Simulation summary

1. tetragonal InGaAs2(001) [zincblende (100)] with a B1 MgO(100) overlayer: r2SCAN+rVV10 work of separation 0.67 J/m², shortest distance across 2.02 Å, interface dipole -1.85 eV
2. hexagonal Hf(10-11) with a cubic HfN(100) overlayer, lattice match 4: r2SCAN+rVV10 work of separation 2.84 J/m², shortest distance across 2.34 Å, contact potential -1.84 eV
3. orthorhombic antiperovskite Ba3GeO(010) with a eulytine-type Bi4Ge3O12(100) overlayer: r2SCAN+rVV10 work of separation 1.73 J/m², shortest distance across 2.12 Å
4. P63mc ZnS(10-10) [4H polytype] on Pmn21 Cu2ZnSiS4(010): r2SCAN+rVV10 work of separation 0.591 J/m², shortest distance across 2.27 Å, interface dipole 0.358 eV
5. cubic InP(100) with a tetragonal Ba3In2O6(001) overlayer: r2SCAN+rVV10 work of separation 0.930 J/m², shortest distance across 2.17 Å, interface dipole -1.85 eV
6. Pnma Ca2SiO4(100) on Fm-3m CaSe(100): r2SCAN+rVV10 work of separation 0.70 J/m², shortest distance across 2.40 Å, interface dipole -1.47 eV
7. hexagonal MoTe2(0001) with a trigonal BaZnO2(0001) overlayer: r2SCAN+rVV10 work of separation 0.46 J/m², shortest distance across 2.81 Å, interface dipole 0.11 eV
8. monoclinic La2Si2O7(001) with a tetragonal InGaP2(001) [zincblende (100)] overlayer, lattice match 2: r2SCAN+rVV10 work of separation 0.794 J/m², shortest distance across 1.92 Å, interface dipole 1.23 eV